When Ba5SiO4Br6 in C2/c is calculated with r2SCAN+rVV10, the shear modulus is 18.1 GPa, the elastic modulus (E) is 46.7 GPa, the ν is 0.29, the calculated density is 4.88 g/cm³, the inverse volume compressibility is 35.7 GPa and the elastic anisotropy (universal index) is 0.34.

We ran r²SCAN on MgSc3N in Cm and found that its shear modulus is 38.6 GPa, its elastic modulus (E) is 98.6 GPa, its ν is 0.28, its calculated density is 3.02 g/cm³, its inverse volume compressibility is 73.0 GPa and its elastic anisotropy (universal index) is 2.1.

We ran r²SCAN on WHoB4 in Pbam and found that its shear modulus is 208 GPa, its elastic modulus (E) is 482 GPa, its ν is 0.16, its calculated density is 10.3 g/cm³, its inverse volume compressibility is 233 GPa and its elastic anisotropy (universal index) is 0.04.

We ran r2SCAN+rVV10 on Y5Sb4P in I4/mmm and found that its shear modulus is 43.8 GPa, its elastic modulus (E) is 108 GPa, its ν is 0.24, its calculated density is 5.66 g/cm³, its inverse volume compressibility is 68.6 GPa and its elastic anisotropy (universal index) is 0.98.

We ran r²SCAN on Sn2Cu2HfSc in P3m1 and found that its shear modulus is 64.4 GPa, its elastic modulus (E) is 160 GPa, its ν is 0.24, its calculated density is 8.70 g/cm³, its inverse volume compressibility is 101 GPa and its elastic anisotropy (universal index) is 0.17.

We ran r²SCAN on ZnPtCa in Pnma and found that its shear modulus is 31.0 GPa, its elastic modulus (E) is 83.2 GPa, its ν is 0.34, its calculated density is 8.47 g/cm³, its inverse volume compressibility is 86.5 GPa and its elastic anisotropy (universal index) is 0.58.

When wurtzite-derived Mg2SbN3 is calculated with r²SCAN, the shear modulus is 65 GPa and the elastic modulus (E) is 165 GPa.

When Y3O4 in R-3m is calculated with r²SCAN, the shear modulus is 63 GPa and the elastic modulus (E) is 165 GPa.

When HfIr6Al5 in Immm is calculated with r²SCAN, the shear modulus is 115 GPa, the elastic modulus (E) is 297 GPa, the ν is 0.30, the calculated density is 14.3 g/cm³, the inverse volume compressibility is 242 GPa and the elastic anisotropy (universal index) is 0.48.

We ran r²SCAN on Sn2PtCa2 in C2/m and found that its shear modulus is 31.5 GPa, its elastic modulus (E) is 80.8 GPa, its ν is 0.28, its calculated density is 6.66 g/cm³, its inverse volume compressibility is 62.2 GPa and its elastic anisotropy (universal index) is 0.22.

We ran r²SCAN on Sc3AgAl3Si2 in P-62m and found that its shear modulus is 58.2 GPa, its elastic modulus (E) is 147 GPa, its ν is 0.26, its calculated density is 4.01 g/cm³, its inverse volume compressibility is 103 GPa and its elastic anisotropy (universal index) is 0.45.

When WTaC2 in R-3m is calculated with r²SCAN, the shear modulus is 216 GPa and the elastic modulus (E) is 540 GPa.

We ran r2SCAN+U on NiCaP2O7 in P21/c and found that its shear modulus is 57.6 GPa, its elastic modulus (E) is 148 GPa, its ν is 0.28, its calculated density is 3.59 g/cm³, its inverse volume compressibility is 112 GPa and its elastic anisotropy (universal index) is 0.78.

When Mo2Ta2O11 in R-3m is calculated with r2SCAN+D4, the shear modulus is 27 GPa and the elastic modulus (E) is 70 GPa.

We ran r²SCAN on Sr6Ge2N in P21/c and found that its shear modulus is 18.5 GPa, its elastic modulus (E) is 44.9 GPa, its ν is 0.21, its calculated density is 3.91 g/cm³, its inverse volume compressibility is 25.3 GPa and its elastic anisotropy (universal index) is 0.55.

We ran r2SCAN+rVV10 on C2H13NO12Se2U in P-1 and found that its shear modulus is 12.5 GPa, its elastic modulus (E) is 32.3 GPa, its ν is 0.30, its calculated density is 3.37 g/cm³, its inverse volume compressibility is 24.6 GPa and its elastic anisotropy (universal index) is 1.8.

We ran r²SCAN on PdCaO3 in P6322 and found that its shear modulus is 48.1 GPa, its elastic modulus (E) is 126 GPa, its ν is 0.31, its calculated density is 4.77 g/cm³, its inverse volume compressibility is 103 GPa and its elastic anisotropy (universal index) is 1.0.

When spinel Sc2ZnO4 is calculated with r²SCAN, the shear modulus is 80.2 GPa, the elastic modulus (E) is 207 GPa, the ν is 0.29, the calculated density is 4.38 g/cm³, the inverse volume compressibility is 165 GPa and the elastic anisotropy (universal index) is 0.22.

We ran r²SCAN on ErPt2 in Fd-3m and found that its shear modulus is 81.7 GPa, its elastic modulus (E) is 214 GPa, its ν is 0.31, its calculated density is 16.9 g/cm³, its inverse volume compressibility is 185 GPa and its elastic anisotropy (universal index) is 0.32.

We ran r²SCAN on MgCo3Ru3P4 in P-6m2 and found that its shear modulus is 89.0 GPa, its elastic modulus (E) is 234 GPa, its ν is 0.31, its calculated density is 7.63 g/cm³, its inverse volume compressibility is 205 GPa and its elastic anisotropy (universal index) is 0.55.

We ran r²SCAN on Al16Pd7Hf6 in Fm-3m and found that its shear modulus is 88.4 GPa, its elastic modulus (E) is 220 GPa, its ν is 0.24, its calculated density is 8.00 g/cm³, its inverse volume compressibility is 143 GPa and its elastic anisotropy (universal index) is 0.11.

When Zr3Pd12Ag in P4/mmm is calculated with r²SCAN, the shear modulus is 73.7 GPa, the elastic modulus (E) is 194 GPa, the ν is 0.31, the calculated density is 10.8 g/cm³, the inverse volume compressibility is 173 GPa and the elastic anisotropy (universal index) is 0.43.

When Nb3AlB4 in Pmmm is calculated with r²SCAN, the shear modulus is 132 GPa, the elastic modulus (E) is 334 GPa, the ν is 0.26, the calculated density is 6.59 g/cm³ and the inverse volume compressibility is 233 GPa.

When LaO(NO3) in Pcca is calculated with r2SCAN+rVV10, the shear modulus is 32.9 GPa, the elastic modulus (E) is 84.9 GPa, the ν is 0.29, the calculated density is 4.72 g/cm³, the inverse volume compressibility is 62.6 GPa and the elastic anisotropy (universal index) is 1.0.

We ran r²SCAN on IrMo3Ta4 in Pmmm and found that its shear modulus is 103 GPa, its elastic modulus (E) is 272 GPa, its ν is 0.32, its calculated density is 15.2 g/cm³, its inverse volume compressibility is 255 GPa and its elastic anisotropy (universal index) is 0.21.

When C4H12Cl4Se2Te in P21/c is calculated with r2SCAN+rVV10, the shear modulus is 5.2 GPa, the elastic modulus (E) is 13.6 GPa, the ν is 0.31, the calculated density is 2.51 g/cm³, the inverse volume compressibility is 10.5 GPa and the elastic anisotropy (universal index) is 2.3.

When Y3Zr3NbN8 in R-3m is calculated with r²SCAN, the shear modulus is 143 GPa, the elastic modulus (E) is 347 GPa, the ν is 0.21, the calculated density is 6.10 g/cm³, the inverse volume compressibility is 201 GPa and the elastic anisotropy (universal index) is 0.03.

We ran r²SCAN on AlIrRhHf in I-4m2 and found that its shear modulus is 100 GPa, its elastic modulus (E) is 261 GPa, its ν is 0.30, its calculated density is 13.5 g/cm³, its inverse volume compressibility is 221 GPa and its elastic anisotropy (universal index) is 0.41.

When TiCr2Se4 in C2/m is calculated with r²SCAN, the shear modulus is 44.1 GPa, the elastic modulus (E) is 110 GPa, the ν is 0.25, the calculated density is 5.46 g/cm³, the inverse volume compressibility is 72.5 GPa and the elastic anisotropy (universal index) is 0.16.

When Au2Sb in Cmcm is calculated with r²SCAN, the shear modulus is 16.8 GPa, the elastic modulus (E) is 47.9 GPa, the ν is 0.42, the calculated density is 13.7 g/cm³, the inverse volume compressibility is 102 GPa and the elastic anisotropy (universal index) is 3.2.

When Ni5PdSe8 in F-43m is calculated with r²SCAN, the shear modulus is 29.9 GPa, the elastic modulus (E) is 80.9 GPa, the ν is 0.35, the calculated density is 6.73 g/cm³, the inverse volume compressibility is 92.2 GPa and the elastic anisotropy (universal index) is 0.06.

We ran r²SCAN on SrPtP2O8 in C2/m and found that its shear modulus is 44.3 GPa, its elastic modulus (E) is 112 GPa, its ν is 0.27, its calculated density is 5.14 g/cm³, its inverse volume compressibility is 70.6 GPa and its elastic anisotropy (universal index) is 1.3.